Na6PS8Sb (P-4, No. 81); DFT (PBE); ε_s 12
HgNO3 (C2/m, No. 12); r2SCAN+rVV10; ρ 5.75 g/cm^3; cohesive energy E_c 3.19 eV per atom